Simulation summary

- Ra2CrN3 (P-1): r2SCAN shifted to the HSE06 gap calculated onset above band gap 0.09 eV, onset of direct absorption at 10 per μm 2.11 eV, direct absorption at 589 nm 10 per μm, efficiency of an ideal solar cell 0.5 μm thick by direct absorption 24.9 %
- AlS5SbSr2 (Cmc21): r2SCAN shifted to the HSE06 gap calculated onset above band gap 0.19 eV, onset of direct absorption at 10 per μm 3.16 eV, direct absorption at 589 nm 0.00 per μm, efficiency of an ideal solar cell 0.5 μm thick by direct absorption 10.5 %
- Na5AgP2 (P63/mmc): r2SCAN shifted to the HSE06 gap calculated onset above band gap 0.51 eV, onset of direct absorption at 10 per μm 2.25 eV, direct absorption at 589 nm 4.7 per μm, efficiency of an ideal solar cell 0.5 μm thick by direct absorption 20.3 %
- Na6Mn3Cl14 (P3): r2SCAN+U+rVV10 shifted to the HSE06 gap calculated onset above band gap 0.04 eV, onset of direct absorption at 10 per μm 2.86 eV, direct absorption at 589 nm 0.92 per μm, efficiency of an ideal solar cell 0.5 μm thick by direct absorption 19.8 %
- K2CuAs (Cmcm): r2SCAN+rVV10 shifted to the HSE06 gap calculated onset above band gap 0.40 eV, onset of direct absorption at 10 per μm 2.59 eV, direct absorption at 589 nm 0.39 per μm, efficiency of an ideal solar cell 0.5 μm thick by direct absorption 15.6 %
- AsLaOZn (R-3m): r2SCAN shifted to the HSE06 gap calculated onset above band gap 0.58 eV, onset of direct absorption at 10 per μm 2.67 eV, direct absorption at 589 nm 0.50 per μm, efficiency of an ideal solar cell 0.5 μm thick by direct absorption 14.3 %
- LiSr2C3H (P4/mbm): r2SCAN shifted to the HSE06 gap calculated onset above band gap 0.42 eV, onset of direct absorption at 10 per μm 2.71 eV, direct absorption at 589 nm 0.00 per μm, efficiency of an ideal solar cell 0.5 μm thick by direct absorption 11.9 %
- Li2MnO4Sn (I-4m2): r2SCAN+U shifted to the HSE06 gap calculated onset above band gap 0.51 eV, onset of direct absorption at 10 per μm 5.06 eV, direct absorption at 589 nm 0.00 per μm, efficiency of an ideal solar cell 0.5 μm thick by direct absorption 10.9 %